According to SCAN, AlB<sub>2</sub>P<sub>2</sub>As (I-4m2) has a unit cell volume of 180.5 Å³ and a number of atoms in the cell of 12. At the r2SCAN+rVV10 level, KAlTe<sub>2</sub> (C2/c) shows a unit cell volume (64 atoms) of 2250 Å³ and a volume per atom of 35.15 Å³. At the r2SCAN+rVV10 level, NaSbS<sub>2</sub> (Fdd2) shows a unit cell volume of 738.6 Å³ and a number of atoms in the cell of 32. At the DFT (PBEsol) level, In<sub>5</sub>Ga<sub>2</sub>As<sub>3</sub>Bi<sub>4</sub> (R3m) shows a unit cell volume (hexagonal axes, Z = 3) of 1339 Å³ and a volume per atom of 31.89 Å³. At the DFT (r2SCAN) level, ZnCN<sub>2</sub> (R-3m) shows a unit cell volume (hexagonal axes) of 127.1 Å³ and a number of formula units Z of 3. At the DFT (r2SCAN) level, CrRu<sub>2</sub>Ir (Pnma) shows a unit cell volume (Z = 4) of 215.4 Å³. At the revTPSS level, Ca<sub>6</sub>SnPbNF (F-43m) shows a unit cell volume of 950.3 Å³ and a number of formula units Z of 4. At the DFT (r2SCAN) level, LiCuTa₂O₆ (R3, no. 146) shows a unit cell volume (hexagonal axes) of 323.1 Å³, a number of atoms in the cell of 30 and a volume per atom of 10.77 Å³. According to PET-OMAD-S (machine-learned potential), InGe (Fd-3m) has a unit cell volume (16 atoms) of 349.3 Å³. According to DFT-LDA, CdHgSSe (Pmn2<sub>1</sub>) has a unit cell volume of 209.0 Å³ and a number of formula units Z of 2. At the DFT (r2SCAN) level, BaPdAuAl<sub>2</sub> (P4/nmm) shows a unit cell volume of 220.6 Å³ and a number of atoms in the cell of 10. At the PET-MAD-S 1.6+D3(BJ) (machine-learned potential) level, PtS2 (P-3m1) (remark: doubtful: it relaxed to a cell whose proportions differ from the given one's by over 8%) shows a unit cell volume (Z = 1) of 55.57 Å³.